Calculated properties

Ru3Co2Si10 (I4/mmm, no. 139)
functional: GGA-PBEsol
cell volume: 414.8 Å³
number of formula units Z: 2

NbScSr2O6 (P4/mmm, no. 123)
functional: SevenNet-l3i5+D3(BJ) (machine-learned potential)
volume of the conventional unit cell (Z = 1): 135.3 Å³

Cd5S2Se3 (I-4m2, no. 119)
functional: Stillinger-Weber (force field)
unit-cell volume: 530.3 Å³
number of formula units Z: 2

Mn3NaRb2F12 (P-1, no. 2)
functional: r²SCAN+U
conventional cell volume (36 atoms): 539.6 Å³

GaZn4Ca5 (P4/mmm, no. 123)
functional: GGA-PBEsol
volume of the unit cell: 235.7 Å³
number of formula units Z: 1

WSiC2 (P3m1, no. 156)
functional: AM05
conventional cell volume: 91.91 Å³
number of atoms in the cell: 8

GaPdBa2 (P21/m, no. 11)
functional: r²SCAN
conventional cell volume (8 atoms): 266.5 Å³

Cd2Pb4I11Br (Pm)
functional: r²SCAN+rVV10
volume of the unit cell: 708.2 Å³
number of atoms in the cell: 18

PtNi (R-3m, no. 166)
functional: CHGNet 0.3.0 (machine-learned potential)
unit-cell volume (hexagonal axes): 80.96 Å³
number of formula units Z: 3

ZnPdAuMg (F-43m, no. 216)
functional: r²SCAN
unit cell volume (16 atoms): 248.5 Å³

AgF (I4/mmm, no. 139)
functional: rev-vdW-DF2
volume of the unit cell: 124.5 Å³
number of atoms in the cell: 8

Cr23C6 (Fm-3m, no. 225)
functional: rVV10
unit cell volume (116 atoms): 1191 Å³
volume per atom: 10.27 Å³

In2ZnAg6 (P42/mnm, no. 136)
functional: r²SCAN
volume of the unit cell: 323.3 Å³
number of atoms in the cell: 18
volume per atom: 17.96 Å³

TaScMg (P3m1, no. 156)
functional: optPBE-vdW
volume of the unit cell (Z = 1): 63.27 Å³

ReLi2S3 (R-3c, no. 167)
functional: N12
conventional cell volume (hexagonal axes): 506.9 Å³
number of formula units Z: 6

PtYbGe (Pnma, no. 62)
functional: r²SCAN
unit cell volume (12 atoms): 229.4 Å³
volume per atom: 19.12 Å³

tetragonal ZrSrO3 (I4/mcm, no. 140)
functional: PET-OMat-S (machine-learned potential)
unit cell volume (20 atoms): 283.9 Å³
volume per atom: 14.19 Å³

WNi3O6 (R3, no. 146)
functional: PBE+U
unit cell volume (hexagonal axes, 30 atoms): 321.0 Å³
volume per atom: 10.70 Å³

Ca5GeSb2 (Pnma, no. 62)
functional: r²SCAN+rVV10
volume of the unit cell: 958.4 Å³
number of formula units Z: 4

Ga6InAs7 (R3m, no. 160)
functional: PET-MAD-S 1.6 (machine-learned potential)
volume of the conventional unit cell (hexagonal axes, 42 atoms): 991.6 Å³
volume per atom: 23.61 Å³

Rb2LuHfO3N (Pnma)
functional: r²SCAN+rVV10
cell volume V (Z = 4): 501.4 Å³
volume per atom: 15.67 Å³

beta-VTeO4 (P21/c)
functional: r²SCAN
volume of the conventional unit cell: 323.5 Å³
number of formula units Z: 4

SiPN3 (Cc, no. 9)
functional: r²SCAN
cell volume: 224.0 Å³
number of formula units Z: 4

In3As2Sb (Imm2, no. 44)
functional: r²SCAN
cell volume V (12 atoms): 367.6 Å³
volume per atom: 30.63 Å³